Simulation summary

When the mercury gold bromide HgAuBr3 (#8) is calculated with AFQMC on cohesion (with the RPA's size correction), the AFQMC atomization energy per atom is 1.99 eV/atom and the ratio of the correlation contribution to the total cohesive energy is 55 %.
When electrons in BaSi7P10 (#1) is calculated with r2SCAN + spin-orbit coupling (remark: The undoped crystal's own electrons and holes change the coefficient by 10 μV/K or more up to 10¹⁸ per cm³ at 900 K, and the second set's often at heavier doping and lower temperature too. Those values hang on the gap, and on giving electrons and holes the same relaxation time. r2SCAN usually makes a gap too narrow. HSE06 gives these bands a gap of 1.38 eV), the highest power factor normalised by the relaxation time at 300 K with a Seebeck coefficient of magnitude no less than 100 microvolts per K is 9.0 ×10¹⁰ W/(m K² s).
We ran r²SCAN on AlZrSbO6 (#102) and found that its energy above hull (E_hull) is 60 meV/atom, its energy of cohesion is 5.94 eV/atom, its mass per unit volume is 5.59 g cm⁻³ and its energy of formation including the spin-orbit interaction is -2.726 eV/atom.
We ran r2SCAN with HSE06 band edges on F on O's site in γ-Y2Si2O7 (P21/c) (site 4e at 0.29 0.55 0.14) (remark: further charges may be stable) and found that its zero-phonon transition energy for hole capture by the q = -1 defect is 4.41 eV, its relaxation energy for hole capture in charge state -1 is 1.82 eV, its mean energy of the phonons coupled to hole capture by a centre of charge -1 is 64 meV, its classical barrier for nonradiative hole capture in charge state -1 is 0.93 eV, its peak emission energy E_em for hole capture at charge -1 (if radiative) is 2.60 eV and its FWHM at 300 K of the luminescence from hole capture by a centre of charge -1 is 0.87 eV.
We ran r2SCAN+U on Ba4Mn2O7 (Cmce) and found that its EFG V_zz (Ba) is 8.75 ×10²¹ V/m², its asymmetry parameter η of the Ba EFG tensor is 0.72, its unsigned quadrupole coupling constant (QCC) of Ba is 49.9 MHz, its max. NQR freq. (Ba) is 27.0 MHz, its EFG V_zz (Mn) is -2.63 ×10²¹ V/m² and its asymmetry parameter η of the Mn EFG tensor is 0.94.
We ran r²SCAN on the barium lutetium oxide Ba2Lu2O5 (#46) and found that its Lu–O nearest-neighbor distance is 2.08 Å and its Ba–O nearest-neighbor distance is 2.66 Å.
We ran r²SCAN on Mg3Cu8In (P3m1) and found that its shear elastic modulus is 38.4 GPa, its modulus of elasticity in tension is 103 GPa, its Poisson ratio is 0.34, its mass per unit volume is 6.83 g cm⁻³, its bulk modulus under hydrostatic loading is 109 GPa and its universal anisotropy index A^U is 0.20.
When the iron thorium iodide FeThI (#164) is calculated with r2SCAN+rVV10, the absolute value of the spin moment μ_S at the Fe site (SOC included) is 2.27 μB, the absolute value of the spin moment μ_S at the Th site (SOC included) is 0.34 μB and the total spin moment (SOC included) is 1.15 μB per formula unit.
We ran r²SCAN on the palladium tin antimonide Pd2Sn4Sb (#166) and found that its EFG V_zz (Pd) is 1.82 ×10²¹ V/m², its asymmetry parameter η of the Pd EFG tensor is 0.00, its unsigned quadrupole coupling constant (QCC) of Pd is 29.0 MHz, its max. NQR freq. (Pd) is 8.71 MHz, its EFG V_zz (Sb) is 13.1 ×10²¹ V/m² and its asymmetry parameter η of the Sb EFG tensor is 0.00.
We ran r²SCAN on the cobalt silicide Co2Si (#225) and found that its K_0 is 180 GPa.
We ran r2SCAN+rVV10 on LaSn2S4 (Cmcm) and found that its average partial charge on lanthanum by Bader partitioning is 1.90 e, its average partial charge on tin by Bader partitioning is 1.24 e and its average partial charge on sulfur by Bader partitioning is -1.09 e.
We ran PBEsol0 on Zn4Se3Te (#8) and found that its computed min. direct gap is 2.471 eV.
We ran HSE06 on a (1 1 -1) slab of calcium niobium nitride Ca2NbN3 (#15) (terminated by a half-occupied layer of Ca2N2 over CaNb, from the bulk band edges) and found that its surface electron affinity (EA) is 1.37 eV.
We ran HSE06 on CdFe2O4 (Imma) and found that its K_0 is 177 GPa.
We ran r²SCAN on intermetallic Mg4Pd5Cu (#123) and found that its V/N is 15.1 Å3/atom.
When electrons in Ca4Te2SeS (#10) is calculated with HSE06 + spin-orbit coupling, the S at carrier concentration 1e+18 cm⁻³ and T = 600 K is -576 uV/K, the S at carrier concentration 1e+19 cm⁻³ and T = 600 K is -379 uV/K, the S at carrier concentration 1e+20 cm⁻³ and T = 600 K is -191 uV/K and the S at carrier concentration 1e+21 cm⁻³ and T = 600 K is -58 uV/K.